Computed values

crystal & symmetry & case & theory & remark & result \\
\hline
La2Cu3ZnGe4 & P-4m2 & - & r2SCAN & - & shear modulus μ 50.5 GPa; tensile modulus 129 GPa; Poisson ratio (ν) 0.28; mass per unit volume 7.44 g/cm³; bulk modulus B 97.0 GPa; A^U 0.25 \\
non-crystalline La0.5Nb0.24Zr0.21Hf0.05O1.87 & - & - & r²SCAN+rVV10 & a learned potential made the glass & dens. 5.92 g/cm³ \\
a-Al2O3 covered by Ti3Tl & - & - & r2SCAN & a learned potential made the glass & Φ_m,vac (separated metal slab) 3.703 eV; W_sep (unrelaxed) 1.599 J m⁻² \\
YMg4Nb3 & P4/mmm & spin-orbit: if heavy & r²SCAN with the coupling to phonons & - & linear specific heat coefficient γ_el (r2SCAN, incl. any SOC correction) 22.23 mJ/(mol K²) \\
Ti3Mo2Zn & Cmmm & - & PBEsol & - & min. optical phonon freq. at Γ (imag. as negative) 126.4 cm⁻¹; λ_e-ph 0.568; mean free path of electrons at 300 K 3.855 nm \\
Y6GeS4 & Cmcm & - & r2SCAN & - & Drude plasma energy ħΩ_p 2.22 eV; root-mean-square Fermi velocity 3.26 ×10⁵ m/s; ρ_0λ product 36.5 ×10⁻¹⁶ Ω m²; ħω_p,min 1.73 eV; maximum plasma frequency 2.53 eV; electrical resistivity times electron mean free path (ρ·λ) for transport along the best axis 29.6 ×10⁻¹⁶ Ω m² \\
Ti3MoC4 & Cmmm & - & r2SCAN & - & volume 10.1 Å3/atom \\
Na14Mg2Te9 & P-3 & lithium-for-magnesium substitution (LiMg) & r²SCAN+rVV10 with HSE06 band edges & further charges may be stable & ZPL energy for electron capture by the 0 charge state 1.94 eV; Franck–Condon relaxation energy on electron trapping by the 0 charge state 0.57 eV; average phonon energy ⟨ħω⟩ for electron trapping at a defect of charge 0 22 meV; lower bound on the Huang–Rhys factor S for electron capture in charge state 0 26.1; classical CC-diagram barrier to nonradiative electron trapping by a defect of charge 0 0.83 eV; luminescence band maximum for radiative capture of an electron by the defect with charge 0 1.37 eV \\
Li2CaGeSe2S2 & Fmm2 & - & GW (G0W0@PBEsol) & - & calculated bandgap 3.04 eV \\
AuSc6Se3S2 & C2/m & - & r2SCAN & - & density of states at the Fermi level with spin-orbit coupling 0.36 per eV per atom \\
Ca2MnNi2 & C2/m & - & r2SCAN & - & 3d orbital population per Mn atom (occupied states) 5.6; centre of gravity of the occupied Mn 3d states with respect to the Fermi energy -3.23 eV; 3d orbital population per Ni atom (occupied states) 9.0; centre of gravity of the occupied Ni 3d states with respect to the Fermi energy -1.68 eV \\
Ti5P3 & P6_3/mcm & tantalum-for-titanium substitution (TaTi) (5-fold site), 1 out of 20 & PET-MAD-S 1.6 (machine-learned potential) & - & substitutional energy 0.74 eV \\